Computed values

With DFT (r2SCAN), we obtain for FeIrZn (Imm2) an energy above the convex hull of 94 meV atom⁻¹, a cohesive energy Ec of 4.57 eV atom⁻¹, a DOS(EF) of 0.61 per eV per atom, a Sommerfeld parameter γ from the bare DOS at EF of 4.29 mJ/(mol K²), a D_calc of 12.89 g/cm³ and a spin-orbit-corrected formation energy per atom of -0.138 eV atom⁻¹. Calculations on eta-Cu2OTi4 with DFT (r2SCAN) yield an energy above the convex hull of 0.0 meV atom⁻¹, a cohesive energy Ec of 5.16 eV atom⁻¹, a DOS(EF) of 0.57 per eV per atom, a Sommerfeld parameter γ from the bare DOS at EF of 9.38 mJ/(mol K²) and a D_calc of 6.01 g/cm³. With PBEsol+DMFT, we obtain for C4VWZr2 (R-3m) an electronic specific heat coefficient Cel/T of 8.568 mJ/(mol K²). With DFT (r2SCAN), we obtain for InO4P (Pnma) a constant-volume heat capacity at 50 K of 16.2 J/(mol K), a constant-volume heat capacity at 100 K of 42.0 J/(mol K), a constant-volume heat capacity at 200 K of 77.4 J/(mol K), a constant-volume heat capacity at 298 K of 99.0 J/(mol K), a constant-volume heat capacity at 600 K of 129.6 J/(mol K) and a constant-volume heat capacity at 1000 K of 141.6 J/(mol K). With DFT (r2SCAN), we obtain for Mg3RhSn3 (P6_3/mmc) an energy above the convex hull of 105 meV atom⁻¹, a cohesive energy Ec of 3.14 eV atom⁻¹, a DOS(EF) of 0.26 per eV per atom, a Sommerfeld parameter γ from the bare DOS at EF of 4.34 mJ/(mol K²), a D_calc of 5.91 g/cm³ and a spin-orbit-corrected formation energy per atom of -0.233 eV atom⁻¹. With PBEsol+DMFT, we obtain for GeNi (P2_13) an electronic specific heat coefficient Cel/T of 1.104 mJ/(mol K²). Calculations on Hf3Ti2As3 (P63/mcm) with DFT (r2SCAN) yield an energy above the convex hull of 88 meV atom⁻¹, a cohesive energy Ec of 5.58 eV atom⁻¹, a DOS(EF) of 0.83 per eV per atom, a Sommerfeld parameter γ from the bare DOS at EF of 15.76 mJ/(mol K²), a D_calc of 10.25 g/cm³ and a spin-orbit-corrected formation energy per atom of -0.951 eV atom⁻¹. Calculations on Cu2I6Rh (R-3) with PBEsol+DMFT yield an electronic specific heat coefficient Cel/T of 37.611 mJ/(mol K²).